## SnAgNd (space group P63mc, no. 186)
r2SCAN meta-GGA results
average interband contribution to Im(ε) in the 800–2500 nm range: 15

## Cu5Ni (space group Amm2, no. 38)
r2SCAN meta-GGA results
average interband contribution to Im(ε) in the 800–2500 nm range: 32

## SmAuIn (space group P-62m)
r2SCAN meta-GGA results
average interband contribution to Im(ε) in the 800–2500 nm range: 30

## Ru4NbTa5 (space group C2/m, no. 12)
r2SCAN meta-GGA results
average interband contribution to Im(ε) in the 800–2500 nm range: 46

## Ni2TiZr (space group Amm2, no. 38)
r2SCAN meta-GGA results
average interband contribution to Im(ε) in the 800–2500 nm range: 46

## La3CO2 (space group P-3m1, no. 164)
r2SCAN meta-GGA results
average interband contribution to Im(ε) in the 800–2500 nm range: 8.2

## Hf8C2N3 (space group C2/m, no. 12)
r2SCAN meta-GGA results
average interband contribution to Im(ε) in the 800–2500 nm range: 28

## Ba3Pd4Bi4 (space group Pmmm)
r²SCAN+rVV10 results
average interband contribution to Im(ε) in the 800–2500 nm range: 15

## Ni3Ca2Sr2C5 (space group C2/m, no. 12)
r2SCAN meta-GGA results
average interband contribution to Im(ε) in the 800–2500 nm range: 12

## Ti4InC2 (space group R-3m)
r2SCAN meta-GGA results
average interband contribution to Im(ε) in the 800–2500 nm range: 28

## Ga2Nb3TaB2 (space group P3m1, no. 156)
r2SCAN meta-GGA results
average interband contribution to Im(ε) in the 800–2500 nm range: 27

## Sc6Zn5 (space group Immm)
r2SCAN meta-GGA results
average interband contribution to Im(ε) in the 800–2500 nm range: 27